| compound | space group | functional | remark | result |
|---|---|---|---|---|
| YAgF₄ | P4/mmm | DFT (r2SCAN) | has imaginary modes | phonon ω_min (imaginary modes negative) -63 cm-1; highest lattice vibrational frequency 453 cm-1; zone-center wavenumber νLO of the highest longitudinal mode 442 cm-1 |
| Mg₂ZrTiN₄ | P2/m | DFT (r2SCAN) | has imaginary modes | phonon ω_min (imaginary modes negative) -189 cm-1; highest lattice vibrational frequency 709 cm-1 |
| In₃VO₆ | R3̄ | r²SCAN+U | has imaginary modes | phonon ω_min (imaginary modes negative) -128 cm-1; highest lattice vibrational frequency 669 cm-1 |
| ScInSe₂ | R3m | r²SCAN+rVV10 | has imaginary modes | phonon ω_min (imaginary modes negative) -10 cm-1 |
| MnInWO₆ | P4₂nm | r²SCAN+U | has imaginary modes | phonon ω_min (imaginary modes negative) -225 cm-1; highest lattice vibrational frequency 846 cm-1 |